Task: estimate the PET-MAD-S 1.6 (machine-learned potential) result for PoSSr2 [P4/mmm].
Answer: cell volume V (4 atoms) 135.1 Å³

Task: estimate the SevenNet-0 (machine-learned potential) result for BaMoSe3W2 [P2_1/m].
Answer: cell volume V (14 atoms) 327.5 Å³

Q: What does r²SCAN give for cubic perovskite barium ruthenate [Pm-3m]?
A: The cell volume V (5 atoms) is 65.21 Å³.

Q: What does GGA-PBEsol give for B3Na3O9Sm2 [Ima2]?
A: The cell volume V is 782.0 Å³ and the number of atoms in the cell is 68.

Q: What does GGA-PBEsol give for potassium chloride?
A: The cell volume V is 245.5 Å³ and the number of formula units Z is 4.

Q: What does GGA-PBE give for MoNi4V [C2/m]?
A: The cell volume V is 143.0 Å³, the number of atoms in the cell is 12 and the volume per atom is 11.91 Å³.

Q: What does r²SCAN give for stibiotantalite (O4SbTa)?
A: The cell volume V (24 atoms) is 325.2 Å³ and the volume per atom is 13.55 Å³.

Task: estimate the r²SCAN result for CuAl2-type diiron boride.
Answer: cell volume V 109.8 Å³ and number of formula units Z 4

Q: What does r²SCAN give for MoNb5 [Cmmm]?
A: The cell volume V is 210.7 Å³ and the number of formula units Z is 2.

Task: estimate the GGA-PBEsol result for AgSc6SeTe [P-62m].
Answer: cell volume V (Z = 2) 375.3 Å³ and volume per atom 20.85 Å³

Q: What does PET-OMat-S (machine-learned potential) give for ordered Cd0.375Hg0.125Zn0.5S [R3m]?
A: The cell volume V (hexagonal axes, 48 atoms) is 1113 Å³.

Task: estimate the r²SCAN+U result for F8Mn3Tl2 [C2/m].
Answer: cell volume V 459.4 Å³ and number of atoms in the cell 26

Q: What does SevenNet-l3i5 (machine-learned potential) give for CSiTaTi [R3m]?
A: The cell volume V (hexagonal axes) is 160.3 Å³ and the number of formula units Z is 3.

Q: What does r²SCAN give for chalcopyrite AlGaP2?
A: The cell volume V is 326.2 Å³ and the number of formula units Z is 4.

Task: estimate the LDA result for OsSb2 [Pnnm].
Answer: cell volume V (Z = 2) 124.2 Å³

Q: What does r²SCAN+D4 give for demicheleite-(I) (BiSI) [Pnma]?
A: The cell volume V is 377.3 Å³, the number of formula units Z is 4 and the volume per atom is 31.44 Å³.

Task: estimate the HSEsol result for GeK4Se4 [P-43m].
Answer: cell volume V 287.0 Å³, number of atoms in the cell 9 and volume per atom 31.89 Å³

Q: What does r²SCAN give for sodium yttrium fluoride [P1]?
A: The cell volume V is 216.4 Å³ and the number of formula units Z is 3.

Task: estimate the MEAM (force field) result for CoFe2 [Cmcm].
Answer: cell volume V 138.8 Å³ and number of formula units Z 4

Q: What does r²SCAN give for SiTc5 [C2/m]?
A: The cell volume V (12 atoms) is 164.8 Å³.

Q: What does r²SCAN give for ordered Nb0.75Ta0.25Ti [P4/mmm]?
A: The cell volume V is 138.7 Å³, the number of atoms in the cell is 8 and the volume per atom is 17.33 Å³.

Task: estimate the r²SCAN+rVV10 result for CaNaSbTe3 [Cm].
Answer: cell volume V 382.2 Å³ and number of atoms in the cell 12

Q: What does PET-OMat-S (machine-learned potential) give for Al4Rh2Ru [Cmmm]?
A: The cell volume V is 210.0 Å³, the number of formula units Z is 2 and the volume per atom is 15.00 Å³.

Task: estimate the MACE-MPA-0 (machine-learned potential) result for CO6Sr2W [P-1].
Answer: cell volume V (Z = 1) 122.4 Å³ and volume per atom 12.24 Å³

Task: estimate the HSE06 result for BaFeO5Sr2 [Immm].
Answer: cell volume V 266.1 Å³, number of atoms in the cell 18 and volume per atom 14.78 Å³

Q: What does r²SCAN give for Ag2GaIn4 [C2/m]?
A: The cell volume V is 317.7 Å³ and the number of formula units Z is 2.

Q: What does r²SCAN give for Rh8ScY3 [R3m]?
A: The cell volume V (hexagonal axes) is 620.3 Å³ and the number of atoms in the cell is 36.

Task: estimate the CHGNet 0.3.0 (machine-learned potential) result for HfN5Nb4 [Immm].
Answer: cell volume V 223.0 Å³ and number of formula units Z 2

Q: What does r²SCAN+rVV10 give for HgSe3S3 [P-1]?
A: The cell volume V is 379.8 Å³ and the number of atoms in the cell is 14.

Task: estimate the r²SCAN result for CsIOS2 [Cm].
Answer: cell volume V 302.3 Å³ and number of formula units Z 2

Q: What does PET-MAD-S 1.6 (machine-learned potential) give for C3Sn [P-4m2]?
A: The cell volume V (4 atoms) is 40.82 Å³.

Q: What does GGA-PBE give for CoRh [P4/mmm]?
A: The cell volume V (Z = 3) is 75.76 Å³ and the volume per atom is 12.63 Å³.